First-principles data

hcp Eu | DFT (r2SCAN) | density 5.91 g/cm³ [experiment: Eu (Im-3m): density 5.244 g/cm³ (298 K)]
ScLa [P4/nmm] | DFT (PBEsol) | density 5.333 g/cm³ | mean distance to the nearest neighbour 3.314 Å | lattice constant a 3.525 Å | lattice constant c 9.215 Å | mean distance from the Sc site to its 12 nearest neighbours 3.384 Å